First-principles data

TiAu2Ag6 (P-1), in the unit cell of MnAu2Ag6 by PBEsol+DMFT → Sommerfeld constant 13.248 mJ/(mol K²)
NbO (niobium(II) oxide) (Pm-3m), P = 10 GPa by PBEsol+DMFT → Sommerfeld constant 2.478 mJ/(mol K²) [expt.: NbO (ordered defect NaCl, Pm-3m) at ambient pressure: Sommerfeld coefficient = 2.48 mJ/(mol K²)]
ZrNbO4 (I41md), (110) surface plane, 4.8 Å thick by PBEsol+DMFT → Sommerfeld constant 8.112 mJ/(mol K²)
PdCo2B (Cmcm) by PBEsol+DMFT → Sommerfeld constant 39.884 mJ/(mol K²)
TaNi5 (F-43m) by PBEsol+DMFT → Sommerfeld constant 15.240 mJ/(mol K²)
V4Au (I4/m), in the unit cell of Ta4Au by PBEsol+DMFT → Sommerfeld constant 28.310 mJ/(mol K²)
TaWNi (Ima2) by PBEsol+DMFT → Sommerfeld constant 5.310 mJ/(mol K²)
Zr5Co (P4/mmm) by PBEsol+DMFT → Sommerfeld constant 18.744 mJ/(mol K²)
Zr4Fe7Ge6 (Im-3m), biaxial ε∥ = +4.5%, (001) plane by PBEsol+DMFT → Sommerfeld constant 229.2 mJ/(mol K²)
1T-vanadium(IV) selenide (VSe2) (P-3m1), uniaxial strain ε = -1% along [0001] by PBEsol+DMFT → Sommerfeld constant 11.979 mJ/(mol K²)
CaNiN (calcium nickel nitride) (P4/mmm), +1.6% strain along [001], no Poisson relaxation by PBEsol+DMFT → Sommerfeld constant 6.081 mJ/(mol K²)
Ru3CoNi2 (Pmmm), in the unit cell of Fe3CoNi2 by PBEsol+DMFT → Sommerfeld constant 26.424 mJ/(mol K²)
ScTiCu (P-62m) by PBEsol+DMFT → Sommerfeld constant 15.507 mJ/(mol K²)
HfZr2PdNi3Sb4 (Pm) by PBEsol+DMFT → Sommerfeld constant 13.26 mJ/(mol K²)
Sc3Ni (Cmcm) by PBEsol+DMFT → Sommerfeld constant 12.044 mJ/(mol K²)
Ti2Co4GaAl (P4/mmm) by PBEsol+DMFT → Sommerfeld constant 32.160 mJ/(mol K²)
Sr2CoAuN (P4/mmm) by PBEsol+DMFT → Sommerfeld constant 15.555 mJ/(mol K²)
FeAsS4 (C2/m) by PBEsol+DMFT (remark: not the ground state) → Sommerfeld constant 38.772 mJ/(mol K²)
Zr3Ir6Fe2Co (C2/m) by PBEsol+DMFT → Sommerfeld constant 95.47 mJ/(mol K²)
TiAuGa (P-6m2) by PBEsol+DMFT → Sommerfeld constant 7.092 mJ/(mol K²)
NbCo3 (Pmmn) by PBEsol+DMFT → Sommerfeld constant 24.072 mJ/(mol K²)
Ni3N2 (R-3c) by PBEsol+DMFT → Sommerfeld constant 20.065 mJ/(mol K²)
Rh4Co5 (I4/mmm) by PBEsol+DMFT → Sommerfeld constant 81.981 mJ/(mol K²)
Ta3Mo2Fe (P4/mmm) by PBEsol+DMFT → Sommerfeld constant 16.680 mJ/(mol K²)
NiIn6 (P4/mmm) by PBEsol+DMFT → Sommerfeld constant 7.833 mJ/(mol K²)
Ti2InN (P63/mmc) by PBEsol+DMFT → Sommerfeld constant 6.832 mJ/(mol K²)
HfMo2N (P4/nmm) by PBEsol+DMFT → Sommerfeld constant 4.056 mJ/(mol K²)
La2Rh4NiPdB2 (I4/mmm) by PBEsol+DMFT → Sommerfeld constant 2.40 mJ/(mol K²)
ScCo4Sb2 (P42/mnm) by PBEsol+DMFT → Sommerfeld constant 56.889 mJ/(mol K²)
La3Ru2Al3 (C2/m) by PBEsol+DMFT → Sommerfeld constant 12.720 mJ/(mol K²)
Ru5Ge (P-3m1) by PBEsol+DMFT → Sommerfeld constant 22.110 mJ/(mol K²)
MnB (manganese monoboride) (Cmcm), biaxial ε∥ = +3%, (001) plane by PBEsol+DMFT → Sommerfeld constant 18.550 mJ/(mol K²) [expt.: unstrained MnB (Pnma): Sommerfeld coefficient = 5.48 mJ/(mol K²)]